Calculated properties

At the DFT (r2SCAN) level, Ba$_{2}$CuGe$_{4}$Pt$_{3}$ [P$\bar{4}$m2, no. 115] shows a cell volume V of 206.9 Å³, a number of atoms in the cell of 10 and a volume per atom of 20.69 Å³. At the DFT (r2SCAN) level, FeRu$_{4}$Zr [F$\bar{4}$3m, no. 216] shows a cell volume V (24 atoms) of 375.2 Å³ and a volume per atom of 15.63 Å³. At the r2SCAN+rVV10 level, F$_{3}$K [I4/mcm, no. 140] shows a cell volume V (Z = 4) of 242.4 Å³. According to DFT (PBEsol), sodium auride [R$\bar{3}$m, no. 166] has a cell volume V (hexagonal axes) of 379.8 Å³ and a number of atoms in the cell of 18. According to PET-OMAD-S (machine-learned potential), CdSTe$_{2}$Zn$_{2}$ [C222, no. 21] has a cell volume V (12 atoms) of 287.7 Å³. At the MACE-MPA-0 (machine-learned potential) level, Al$_{2}$As$_{5}$In$_{5}$P$_{2}$ [R3m, no. 160] shows a cell volume V (hexagonal axes) of 1129 Å³, a number of atoms in the cell of 42 and a volume per atom of 26.88 Å³. At the DFT (r2SCAN) level, Sr4S3 [Pm-3m] shows a cell volume V (Z = 1) of 221.0 Å³ and a volume per atom of 31.57 Å³. According to PET-OMat-S (machine-learned potential), PdRu [P4/mmm] has a cell volume V of 28.86 Å³ and a number of atoms in the cell of 2. At the PET-OMAD-S (machine-learned potential) level, Pb₂Zn₂SeSTe₂ [P3m1] shows a cell volume V of 256.8 Å³, a number of formula units Z of 1 and a volume per atom of 32.10 Å³. At the DFT (PBE) level, Al$_{2}$N$_{6}$Sc$_{3}$Y [Cm, no. 8] shows a cell volume V of 277.0 Å³ and a number of atoms in the cell of 24. According to DFT (PBEsol), In3PtSn8 [Pm-3m] has a cell volume V of 333.6 Å³ and a number of formula units Z of 1. At the rSCAN level, HI$_{2}$Rb [I4/mcm, no. 140] shows a cell volume V of 612.7 Å³, a number of formula units Z of 4 and a volume per atom of 38.29 Å³.